r²SCAN+rVV10 run on SrAs₂O₄ (C2) (remark: without LO-TO splitting) finished: ω_max(Γ) = 823 cm-1
DFT-r2SCAN run on Pd₂NdGe (Pnma) finished: number of 4p electrons per germanium atom in filled states = 3.0, mean energy of the filled germanium 4p states measured from the Fermi level = -3.32 eV
r²SCAN+rVV10 run on Co₂CsSe₃ (Cmcm) finished: average atomic basin volume of cesium from Bader analysis = 36.1 Å^3, average atomic basin volume of cobalt from Bader analysis = 12.7 Å^3, average atomic basin volume of selenium from Bader analysis = 32.4 Å^3
DFT-PBEsol run on Ir₃Ru (P6₃/mmc) finished: density of electronic states g(E) within roughly 0.2 eV on either side of the Fermi level = 1.070 states/eV per atom
DFT-r2SCAN run on Pd₉Co₂Cr (P4/mmm) finished: nearest-neighbour Co–Pd distance = 2.72 Å, nearest-neighbour Cr–Pd distance = 2.72 Å, NN Pd–Pd separation = 2.72 Å
DFT-r2SCAN run on AlZr₂Ge₃ (Amm2) finished: average atomic basin volume of zirconium from Bader analysis = 14.9 Å^3, average atomic basin volume of aluminum from Bader analysis = 13.4 Å^3, average atomic basin volume of germanium from Bader analysis = 21.9 Å^3
DFT-r2SCAN run on AuRu₂Nb (P4/mmm) finished: electric field gradient Vzz at Nb = -1.29 ×10²¹ V/m², η of the EFG at Nb = 0.00, Nb quadrupolar coupling magnitude = 9.96 MHz, highest ν_NQR(Nb) = 1.66 MHz, electric field gradient Vzz at Ru = 3.62 ×10²¹ V/m²
DFT-r2SCAN run on ZnAgPd₁₄ (Amm2) finished: magnetization M = 0.25 Bohr magnetons per atom
DFT-r2SCAN run on Ag₂Cu₉La (R3̄m) finished: λ at the reflectance dip = 460 nm, reflectance at the dip minimum = 54 %
r²SCAN+U run on Mg(VO)2(PO4)2 (P21/c) finished: magnetization M = 0.00 Bohr magnetons per atom
r²SCAN+U+rVV10 run on MoMnTeO₆ (P2₁2₁2) finished: Mn-projected spin moment magnitude from a calculation with spin-orbit coupling = 4.20 μB
DFT-r2SCAN run on PuPb₂RbO₆ (R3) finished: Pu-projected spin moment magnitude from a calculation with spin-orbit coupling = 1.11 μB
r²SCAN+U run on FeNa₆F₈ (Immm) finished: magnitude of the VBM offset between spin channels = 1.69 eV
DFT-r2SCAN run on cubic Laves phase LuAl2 (Fd-3m) finished: critical temperature Tc (Coulomb pseudopotential μ* = 0.10) = 0.32 K, critical temperature Tc (Coulomb pseudopotential μ* = 0.16) = 0.00 K
DFT-r2SCAN run on In₂Pd₉Ta (P4/mmm), In_Ta + Ta_In antisite pair, charge: 0 finished: ΔE for site exchange of a nearby atom pair = 0.28 eV
r²SCAN+rVV10 run on CeNa₃Cl₇ (Cm) finished: heat of formation = -2.17 eV per atom
r²SCAN+rVV10 run on RuY₆Sb₂ (P6̄2m) finished: electric field gradient Vzz at Ru = 7.04 ×10²¹ V/m², Ru quadrupolar coupling magnitude = 78.3 MHz, highest ν_NQR(Ru) = 23.5 MHz
DFT-r2SCAN run on IrNiYGe₂ (P4/nmm) finished: density of states at the Fermi level = 0.34 per eV per atom
DFT-HSE06 run on sulvanite-type TaCu₃Te₄, Cu on the Ta site finished: (−/0) thermodynamic transition level above the valence band edge = 0.57 eV, (−/0) thermodynamic transition level below the conduction band edge = 1.14 eV, (2−/−) thermodynamic transition level above the valence band edge = 1.10 eV, (2−/−) thermodynamic transition level below the conduction band edge = 0.62 eV, (3−/2−) thermodynamic transition level above the valence band edge = 1.69 eV, (3−/2−) thermodynamic transition level below the conduction band edge = 0.02 eV
PET-OMat-S (machine-learned potential) run on TlGa₃InSb₅ (R3m) finished: volume = 33.1 Å³/atom
DFT-r2SCAN run on IrBaO₃ (P6₃mc) finished: 400–700 nm absorption cross section per volume of a sphere in water in the small-particle limit = 1.5 μm²/μm³, 700–1350 nm absorption cross section per volume of a sphere in water in the small-particle limit = 14 μm²/μm³
DFT-HSE06 run on Mg₂K₂Si₂O₇ (P3̄1m), at 3 GPa finished: unit cell dimension a = 5.047 Å, c lattice constant = 6.544 Å, ρ_calc = 3.392 g/cm³, average nearest-neighbor distance ⟨dNN⟩ = 1.870 Å, smallest first-neighbour distance of potassium = 2.718 Å, longest K–neighbour distance in the first coordination sphere = 3.367 Å
DFT-r2SCAN run on (130) Ir₃CaSi₂ surface (Imma) finished: E_surf = 1.94 J m-2
LMBJ run on TaSrH₇ (P2₁/m), at 9 GPa (remark: doubtful) finished: electron band mass = 2.05 mₑ
DFT-HSE06 run on BiTiBaNaO₆ (F4̄3m), ε_biax = -1% in the (001) plane finished: total energy per atom referenced to zero strain = 3.201 meV atom⁻¹, mean biaxial stress (tension positive) = -3.636 GPa
DFT-r2SCAN run on TaLiSiO₅ (C2/c) finished: ρ_calc = 5.14 g/cm³
DFT (LDA) run on TlAlSb₂ (I4̄2d) finished: Voigt–Reuss–Hill shear modulus = 24.15 GPa, VRH Young's modulus = 61.86 GPa, second-order elastic constant C11 = 68.61 GPa, second-order elastic constant C12 = 35.71 GPa, second-order elastic constant C13 = 36.38 GPa, second-order elastic constant C33 = 69.21 GPa
DFT-r2SCAN run on Mn₃BeTe₄ (P4̄m2), uniaxial strain ∥ [110]: +1.5% finished: magnetization M = 0.00 Bohr magnetons per atom
DFT-r2SCAN run on Zn₅Pd₄La₂ (Fmmm) finished: imaginary part of the dielectric constant due to interband transitions at 3 eV = 10, imaginary part of the dielectric constant due to interband transitions at 5 eV = 7.1
DFT-r2SCAN run on Sc3Zn2In3 (P-62m) finished: heat of formation = -0.45 eV per atom
DFT-r2SCAN run on Ir₂RhMg (Imm2) finished: calculated fundamental gap including spin–orbit effects = 0.00 eV
DFT-r2SCAN run on SnCu₄Ba₂Sb₃ (P4̄m2) finished: CIE L* = 69, color coordinate a* = 0.00, CIELAB b* = -7, CIELAB chroma = 7